First-principles data

| Crystal | Space group | Method | Remark | Result |
|---|---|---|---|---|
| tetragonal Ta<sub>2</sub>TiC<sub>3</sub> | I4/mmm, no. 139 | vdW-DF2 | - | cell volume (Z = 2) 138.0 Å³; volume per atom 11.50 Å³ |
| tetragonal LiBS<sub>2</sub> | I-42d, no. 122 | MACE-MPA-0 (machine-learned potential) | - | cell volume (Z = 4) 237.8 Å³ |
| cubic CaAlF<sub>6</sub> | Fm-3m, no. 225 | vdW-DF3-opt1 | - | cell volume 525.1 Å³; number of formula units Z 4 |
| trigonal RuPdTiSi<sub>6</sub> | P3m1, no. 156 | MACE-MPA-0 (machine-learned potential) | - | cell volume (9 atoms) 142.0 Å³ |
| cubic YHfIr<sub>2</sub> | Fm-3m, no. 225 | r²SCAN | - | cell volume (16 atoms) 297.6 Å³ |
| monoclinic RbSnCl<sub>3</sub> | P2<sub>1</sub>/m, no. 11 | r2SCAN+rVV10 | - | cell volume 314.8 Å³; number of formula units Z 2 |
| orthorhombic CrRh | Pmma, no. 51 | OFR2 | - | cell volume 49.55 Å³; number of formula units Z 2 |
| cubic CaSbO<sub>3</sub> | Pm-3m, no. 221 | LDA | - | cell volume 70.44 Å³; number of atoms in the cell 5 |
| rhombohedral Ge<sub>3</sub>C | R3m, no. 160 | r²SCAN | - | cell volume (hexagonal axes, 12 atoms) 206.6 Å³; volume per atom 17.21 Å³ |
| orthorhombic Li<sub>2</sub>AgAs | Cmcm, no. 63 | r2SCAN+rVV10 | - | cell volume 279.4 Å³; number of atoms in the cell 16 |
| CoNi6O8 | I4/mmm | PBE+U | - | cell volume (Z = 2) 289.5 Å³ |
| Ti3ZnN | P63/mmc | r2SCAN+D3(BJ)-ATM | - | cell volume 134.8 Å³; number of atoms in the cell 10; volume per atom 13.48 Å³ |
| monoclinic Na<sub>2</sub>Mg<sub>3</sub>C<sub>6</sub>Cl<sub>8</sub> | C2/m, no. 12 | r2SCAN+rVV10 | - | cell volume (Z = 6) 2096 Å³ |
| WMoC2 | P63/mmc | PET-OMat-S (machine-learned potential) | - | cell volume 84.27 Å³; number of formula units Z 2 |
| tetragonal CrMoFe<sub>8</sub>Rh<sub>2</sub> | P-4m2, no. 115 | PBEsol | doubtful | cell volume 139.2 Å³; number of atoms in the cell 12 |
| YAl3N4 | R-3m | PBE | - | cell volume (hexagonal axes) 240.5 Å³; number of atoms in the cell 24 |